* Na3Sr3Bi2Sb (No. 189): r2SCAN + SOC valence-band spin splitting 0.00 meV, spin-orbit-induced spin splitting in the conduction band 0.00 meV
* Mg5NiZn4 (P4/mmm): r2SCAN plasma frequency ωp 6.85 eV, vF,rms 9.72 ×10⁵ m/s, resistivity–mean free path product (ρλ) 10.8 ×10⁻¹⁶ Ω m², ωp,min 6.04 eV, ħω_p (max) 7.22 eV, resistivity–mean free path product along the best axis 10.1 ×10⁻¹⁶ Ω m²
* KLiZnO2 (No. 12), +2.4% strain applied along the [001] axis: r2SCAN E_strain 2.304 meV atom⁻¹, uniaxial stress (tension positive) 2.636 GPa
* Na2CdCl4 (No. 55), valence-band holes: r2SCAN + SOC absolute Seebeck coefficient S(T = 600 K) at doping level N = 1e+18 cm⁻³ 815 uV/K, absolute Seebeck coefficient S(T = 600 K) at doping level N = 1e+19 cm⁻³ 617 uV/K, absolute Seebeck coefficient S(T = 600 K) at doping level N = 1e+20 cm⁻³ 419 uV/K, absolute Seebeck coefficient S(T = 600 K) at doping level N = 1e+21 cm⁻³ 222 uV/K
* LiGdPtSn (No. 216): r2SCAN ΔHf -0.95 eV atom⁻¹
* LuCuS2 (No. 156), (20-21) facet, terminated by S over Cu, from the bulk band edges: HSE06 valence band maximum below the vacuum level 6.13 eV
* Y2CuAl3 (No. 8): r2SCAN bulk modulus 82 GPa
* SrRh3Ga2 (No. 191): r2SCAN Fermi-level density of states 0.44 per eV per atom